CuFeCl3I (P1) | r2SCANh (remark: not the ground state) | net magnetic moment 5.00 μB/formula unit
PdNi<sub>3</sub> (Pmmm) | DFT-PBE (remark: another spin order may be lower) | net magnetic moment 2.27 μB/formula unit
SrMgAl2 (Cmcm) | DFT-r2SCAN | net magnetic moment 0.00 μB/formula unit
SrPt<sub>2</sub>ZnGa (I4mm) | DFT-r2SCAN | net magnetic moment 0.00 μB/formula unit
Mn17Fe12 (I-43m) | DFT-r2SCAN | net magnetic moment 5.97 μB/formula unit
Fe2Ga2S5 (P-3m1) | v2-sregTM (remark: not the ground state) | net magnetic moment 7.82 μB/formula unit
ScB3S6 (P-31c) | r2SCAN+rVV10 | net magnetic moment 0.00 μB/formula unit
Cu3Au-type Pt<sub>3</sub>Ni | DFT-PBE (remark: not the ground state; doubtful) | net magnetic moment 1.00 μB/formula unit